Calculated properties

Within r2SCAN, HfTi5N6 (space group C2/m) is found to have a surface energy of the most stable facet and termination of 1.50 J/m2 and a work function of the most stable termination of the lowest-energy surface of 2.59 eV.